Computed values

Calculations on AlSbSe3 in C2/m, #12 with MACE-MPA-0+D3(BJ) (machine-learned potential) yield a V/N of 27 A^3/atom.

With r²SCAN, we obtain for Ti3Pt2Ga4 in C2/m, #12 (remark: metallic, and in good metals electrons carry most of the heat) a bulk/shear modulus ratio of 1.97, a P-wave velocity V_P of 5.06 km/s, a transverse acoustic velocity of 2.79 km/s, an average speed of sound of 3.11 km/s, a Debye temperature θ_D of 370 K and a minimum lattice thermal conductivity of 0.95 W/(m·K).

With r2SCAN+U+rVV10, we obtain for FrFeI3 in C2/c, #15 a separation of the two highest valence bands in the VBM spin channel of 0.00 eV.

With r²SCAN, we obtain for TaVRh in P4mm an Im ε_inter at ħω = 3 eV of 23 and an Im ε_inter at ħω = 5 eV of 13.

With HSE06, we obtain for the (100) surface of Ag2HgSnSe2S2 in C2 (ending in Ag over Se, from the bulk band edges) a VBM depth below vacuum of 5.6 eV.

With r2SCAN+rVV10, we obtain for HfZrSe6 in Pm, #6 an elastic modulus c11 of 102 GPa, an elastic modulus c12 of 19.1 GPa, an elastic modulus c13 of 9.4 GPa, an elastic modulus c22 of 137 GPa, an elastic modulus c23 of 17.0 GPa and an elastic modulus c33 of 50.2 GPa.

Calculations on SrTiPt2Al in I-4m2 with r²SCAN yield a bulk modulus K of 105 GPa.

With r²SCAN, we obtain for Y2Nb3Ge4 in Pnma, #62 a theoretical density of 7.29 g/cm3, an energy above the convex hull of competing phases of -84 meV atom⁻¹, a cohesive energy of the solid of 5.60 eV/atom and an electronic DOS g(E_F) of 0.33 per eV per atom.

With r²SCAN, we obtain for SrEr2S4 in Pnma, #62 a lattice vibrational free energy at 50 K of 32 meV atom⁻¹, a lattice vibrational free energy at 100 K of 29 meV atom⁻¹, a lattice vibrational free energy at 200 K of 10 meV atom⁻¹, a lattice vibrational free energy at 298 K of -19 meV atom⁻¹, a lattice vibrational free energy at 600 K of -151 meV atom⁻¹ and a lattice vibrational free energy at 1000 K of -386 meV atom⁻¹.

Calculations on YTi2Co3 in P4/mmm, #123 with r²SCAN yield an ε_1 at 633 nm of 9.5 and an imaginary dielectric function ε_2(633 nm) of 22.

With HSE06, we obtain for Cu vacancy in Cu2CdSnS4 in Pmn21 a (-1/0) level relative to the valence band maximum of 0.07 eV and a (-1/0) level's depth below the conduction band minimum of 1.06 eV.

Calculations on SrLa11 in P6/mmm, #191 with r²SCAN yield an elastic modulus c11 of 43.5 GPa, an elastic modulus c12 of 16.0 GPa, an elastic modulus c13 of 9.0 GPa, an elastic modulus c33 of 47.5 GPa and an elastic modulus c44 of 12.0 GPa.

Calculations on Ba2Pd3PtSb4 in P-4m2, #115 with r²SCAN yield a principal EFG component V_zz at the Ba site of -0.72 ×10²¹ V/m², an electric field gradient asymmetry η at the barium nucleus of 0.37, a magnitude of e²qQ/h at the Ba site of 4.13 MHz and a highest nuclear quadrupole resonance frequency of barium of 2.11 MHz.

With rVV10, we obtain for Zr3TiS8 in R-3m, #166 (remark: without LO-TO splitting) a highest phonon wavenumber at q = 0 (without LO–TO splitting) of 322 cm^-1.

With PBEsol+SOC, we obtain for Mn2Fe3Pt2Ni3 in P4/mmm, #123 (remark: doubtful) a net magnetization of 0.5 μ_B/atom.

With r²SCAN, we obtain for Sc2Rh2Zn in C2/c, #15 an ε_1 at 633 nm of 4.0 and an imaginary dielectric function ε_2(633 nm) of 20.

With r2SCAN+rVV10 shifted to the HSE06 gap, we obtain for KBiGeS4 in P21/c a computed energy difference ΔE (absorption onset minus band gap) of 0.33 eV, a direct absorption edge (α = 10 μm⁻¹) of 3.41 eV, a linear absorption coefficient (direct transitions, 589 nm) of 0.00 per μm and a limiting efficiency of a 0.5-micrometre-thick solar cell based on the direct absorption spectrum of 5.9 %.

With r2SCAN with HSE06 band edges, we obtain for a Sr monovacancy (V(Sr)) in Sr6ZrO8 in Fm-3m, #225 a zero-phonon line (ZPL) for electron capture at q = -1 of 3.74 eV, a reorganization energy for electron capture by the q = -1 defect of 1.17 eV, a mean phonon energy E_ph for capture of an electron by the -1 charge state of 43 meV, a lower-bound estimate of the Huang–Rhys parameter S for electron trapping in charge state -1 of 27.0, a classical electron capture barrier ΔE_b (initial charge -1) of 1.41 eV and a photoluminescence peak energy for radiative recombination of a conduction-band electron with the defect in charge state -1 of 2.57 eV.

Calculations on BaPd2InSb in P4/nmm, #129 with HSE06 yield a computed band gap including spin-orbit coupling of 0.00 eV.

Calculations on YAs3O9 in Cc, #9 with r²SCAN yield a shear modulus of 20.7 GPa, an E-modulus of 50.5 GPa, a Poisson coefficient of 0.22, a theoretical density of 3.60 g/cm3, a bulk modulus B of 28.4 GPa and a universal anisotropy index A^U of 0.79.

Calculations on RbNb4Br11 in Pmma with r2SCAN+rVV10 yield a distance to the convex hull of 3 meV atom⁻¹, a cohesive energy of the solid of 3.98 eV/atom and a theoretical density of 5.21 g/cm3.

Calculations on TlCl (110)/Sr2B2O5 (001) with r2SCAN+rVV10 yield an ideal work of separation of 0.83 J m-2, a shortest film–substrate distance of 2.65 Å and an interfacial dipole energy of 1.10 eV.

With AM05, we obtain for a neutral Si monovacancy (V(Si)) in La3RhIn3Si2 in P31m, #157 (27-atom supercell) a density of states within about 0.4 eV of the Fermi energy of 0.541 states/eV per atom.

With r²SCAN, we obtain for NbFeRuIr in Pmmm, #47 a Drude plasma energy ħΩ_p of 4.63 eV, a root-mean-square Fermi velocity of 4.59 ×10⁵ m/s, a product of resistivity and mean free path of 11.5 ×10⁻¹⁶ Ω m², a lowest plasma frequency ω_p of 4.27 eV, a highest plasma frequency ω_p in any direction of 5.05 eV and a ρλ along the most favorable axis of 9.53 ×10⁻¹⁶ Ω m².

With r2SCAN+rVV10 with HSE06 band edges, we obtain for Cu2WS4 on PbFI (remark: this method failed a lab check: barrier for holes) a VBO (PbFI relative to Cu2WS4) of -0.577 eV.

Calculations on Tl2GeSe3 in P-1, #2 with r2SCAN+rVV10 shifted to the HSE06 gap yield a computed energy difference ΔE (absorption onset minus band gap) of 0.30 eV, a direct absorption edge (α = 10 μm⁻¹) of 2.27 eV, a linear absorption coefficient (direct transitions, 589 nm) of 5.0 per μm and a limiting efficiency of a 0.5-micrometre-thick solar cell based on the direct absorption spectrum of 20.9 %.

With HSE06+SOC, we obtain for holes in SrAlO(BO3) in Pccn (remark: The holes are so heavy that they may hop rather than move in bands, which the calculation assumes) a thermopower S with 1e+18 carriers/cm³ at 900 K of 817 μV K⁻¹, a thermopower S with 1e+19 carriers/cm³ at 900 K of 619 μV K⁻¹, a thermopower S with 1e+20 carriers/cm³ at 900 K of 420 μV K⁻¹ and a thermopower S with 1e+21 carriers/cm³ at 900 K of 219 μV K⁻¹.

With PBEsol, we obtain for the (10-10) surface of TiNbFe4 in P-3m1, #164 (8.1 Å thin film) a net magnetization of 0.7 μ_B/atom.

Calculations on Sr5(BO3)3Cl in C2221 with r²SCAN yield a hole mass parallel to the c-axis of 2.0 m_0 and an a-axis hole effective mass of 2.9 m_0.

With r2SCAN+rVV10, we obtain for Sr2CdBiSb in Cmc2_1, #36 a m_e* of 0.11 m_0.

With r2SCAN+rVV10, we obtain for LiAgPo in F-43m, #216 a V/N of 26 A^3/atom.

With rMS-RPBEl, we obtain for CaScSb2 in I4/mmm, #139 ((001) biaxial strain, ε = +1.2%) a computed band-gap energy of 0.0 eV.